Calculated properties

* NiTiMg (P4/nmm): r2SCAN C11 149 GPa, C12 50.5 GPa, C13 63.9 GPa, C33 88.6 GPa, C44 55.0 GPa, C66 54.3 GPa
* zirconium chloride (ZrCl4) (Pca21): r2SCAN+rVV10 C44 5.8 GPa, C55 4.7 GPa, C66 11.5 GPa
* Ag3La4O4S4 (I-42m): r2SCAN C11 146 GPa, C12 50.7 GPa, C13 50.0 GPa, C33 84.9 GPa, C44 34.8 GPa, C66 44.8 GPa
* Zn3Pd3Si (R-3m): r2SCAN C11 233 GPa, C12 122 GPa, C13 88.2 GPa, C33 220 GPa, C44 34.6 GPa, C14 32.7 GPa
* Mo2O13P3 (P-1): r2SCAN+U C45 0.2 GPa, C46 1.3 GPa, C56 -0.4 GPa
* Ga2Cu2SeS3 (C2): r2SCAN C11 131 GPa, C12 66.1 GPa, C13 47.9 GPa, C22 111 GPa, C23 65.0 GPa, C33 132 GPa
* CdMgTeSe (Cc): r2SCAN+rVV10 and r2SCAN C44 21.0 GPa, C55 21.2 GPa, C66 8.2 GPa, C15 -0.4 GPa, C25 -0.2 GPa, C35 -0.5 GPa
* CrPSe4 (P-1): r2SCAN+rVV10 C44 8.7 GPa, C55 9.2 GPa, C66 10.2 GPa, C14 -0.6 GPa, C15 -4.4 GPa, C16 4.5 GPa